NiCu2Sn (Amm2) by PBEsol -> bulk modulus 150 GPa
β-TaNO by PET-OMAD-S (machine-learned potential) -> bulk modulus 280 GPa